Computed values

| formula | symmetry | system | functional | remark | result | expt. |
|---|---|---|---|---|---|---|
| La6Sn2BiSe3 | No. 12 | - | r2SCAN+rVV10 | - | number of electrons in occupied 5d states per La atom 2.0; occupied La 5d band center relative to the Fermi level -2.44 eV; number of electrons in occupied 4f states per La atom 0.2; occupied La 4f band center relative to the Fermi level -1.77 eV; number of electrons in occupied 5s states per Sn atom 1.3; occupied Sn 5s band center relative to the Fermi level -6.69 eV | - |
| ordered InP0.75Sb0.25 | No. 38 | +1.5% (100) biaxial strain | r2SCAN+D4 | - | strain energy Es 4.381 meV atom⁻¹; average in-plane normal stress (+ tensile, − compressive) 1.705 GPa | - |
| Ca2Ir2B | No. 71 | - | r²SCAN | - | E_form -0.5 eV atom⁻¹ | - |
| TiMo2RuN4 | No. 164 | - | rev-vdW-DF2 | - | DOS near EF (about ±0.4 eV) 0.631 states/eV per atom | - |
| K2BrF8 | No. 12 | - | r2SCAN shifted to the HSE06 gap | - | zero-frequency electronic refractive index 1.56; ε_inf 2.44; real part of the complex refractive index at 589 nm 1.59; long-wavelength birefringence 0.120; 589 nm birefringence 0.142; Abbe no. 24 | - |
| Li2EuScF8 | No. 82 | - | r²SCAN | - | conduction-band density-of-states effective mass 34 m_e; electron effective density of states (Nc) at 300 K 5.1e+21 cm⁻³; E(next same-spin CB) − E(lowest CB) 4.60 eV; energy separation to the opposite-spin conduction band minimum 3.75 eV; energy separation to the next valence band of the same spin 0.00 eV; energy offset to the valence-band maximum of the other spin channel 1.42 eV | - |
| K3NpZr2Te6 | No. 2 | - | HSE | - | computed band gap 0.0 eV | - |
| baddeleyite-type TiO2 | P21/c | - | r²SCAN | - | Ti-projected ⟨ωph⟩ 316 cm-1; O-projected ⟨ωph⟩ 467 cm-1 | - |
| P-62m SrAs(10-10) on R3m MoS2(0001) | - | - | r2SCAN+rVV10 | - | work per unit area to separate the interface into two free surfaces 0.70 J m⁻²; minimum distance across the interface d_min 2.96 Å; interface dipole potential -1.64 eV | - |
| Mg2PN3 | Cmc21 | - | PET-MAD-S 1.6+D3(BJ) (machine-learned potential) | - | E_form -1.2 eV atom⁻¹ | - |
| robinsonite (Pb4Sb6S13) | - | - | r2SCAN+rVV10 | - | energy above the hull (EAH) 7 meV atom⁻¹; cohesive energy per atom 3.45 eV atom⁻¹; ρ 5.77 g/cc; ΔHf (incl. SOC) -0.397 eV atom⁻¹ | density 5.7 g/cm³ (robinsonite, monoclinic, X-ray density) |
| La3InSe6 | No. 36 | - | r²SCAN | - | r2SCAN Eg w/o SOC 2.12 eV | - |
| Ca3Ga2P4 | C2/c | O on P's site, site 8f at 0.15 0.09 0.94, in the growth that favours it most | r2SCAN with HSE06 band edges | further charges may be stable | defect formation energy at mid-gap 2.06 eV | - |
| ordered NaMg0.75Cd0.25ZnAlS4 | No. 82 | - | r²SCAN | - | E_form -1.3 eV atom⁻¹ | - |
| LaCuTeS | P21/c | S vacancy, in the growth that favours it most | r2SCAN with HSE06 band edges | further charges may be stable | formation energy in the +2 charge state with the Fermi level at the valence band maximum 1.40 eV; formation energy in the +1 charge state with the Fermi level at the valence band maximum 1.96 eV; formation energy in the 0 charge state with the Fermi level at the valence band maximum 2.64 eV | - |
| Cs2PbZnO4 | I-4 | - | r²SCAN | - | electric field gradient Vzz at O 12.6 ×10²¹ V/m²; quadrupole asymmetry parameter for oxygen 0.20; modulus of the oxygen nuclear quadrupole coupling e²Qq/h 7.82 MHz; highest O NQR frequency 2.33 MHz | - |
| La3Rh4Ge4 | No. 71 | - | r²SCAN | - | ε′(633 nm) 0.05; absorptive part ε2 of the complex permittivity for 633 nm light 13 | - |
| Zn5Al4 | I4/mmm | - | r²SCAN | - | imaginary part of the dielectric constant due to interband transitions at 3 eV 9.9; imaginary part of the dielectric constant due to interband transitions at 5 eV 1.5 | - |
| amorphous SiO2 | - | Ir atom occupying a Si site, site average | HSE | this method missed its lab check; a learned potential made the glass; HSE06 spreads holes too much in silica | -1 → 0 charge transition level above the valence band top, atoms fixed in the relaxed structure of charge state -1 3.25 eV; vertical (Franck–Condon) -1 → 0 transition level below the CBM 4.24 eV; -2 → -1 charge transition level above the valence band top, atoms fixed in the relaxed structure of charge state -2 4.71 eV; vertical (Franck–Condon) -2 → -1 transition level below the CBM 2.78 eV | - |
| TlIn5Se7 | No. 11 | - | r2SCAN+rVV10 | - | mean Bader atomic volume of thallium 28.3 Å³; mean Bader atomic volume of indium 19.0 Å³; mean Bader atomic volume of selenium 30.7 Å³ | - |
| Sr2CaMg | No. 139 | - | r²SCAN | - | energy above the hull (EAH) 43 meV atom⁻¹; cohesive energy per atom 1.86 eV atom⁻¹; ρ 2.28 g/cc | - |
| WCrPt6 | No. 123 | - | r²SCAN | metallic, and in good metals electrons carry most of the heat | bulk/shear modulus ratio 2.49; longitudinal elastic wave velocity (vl) 4.52 km s⁻¹; vt 2.31 km s⁻¹; mean sound velocity vm 2.59 km s⁻¹; Debye temperature 312 K; κL,min 0.83 W/(m·K) | - |
| ordered Mg0.5Cd0.5S | No. 115 | - | r²SCAN | signs depend on the cell's orientation | electronic term of the EO tensor element r51 1.25 pm/V; electronic term of the EO tensor element r13 1.24 pm/V | - |
| ZnGaAlS4 | No. 82 | - | GGA-PBEsol | - | lowest zone-centre optic mode frequency (negative when imaginary) 105.9 cm-1; directionally averaged lattice thermal conductivity κL at 300 K 11.82 W/(m·K); basal-plane (⊥ c) lattice thermal conductivity at T = 300 K 10.67 W/(m·K); c-axis lattice thermal conductivity at 300 K 14.11 W/(m·K); κl,avg (300 K, no isotope scattering) 12.14 W/(m·K) | - |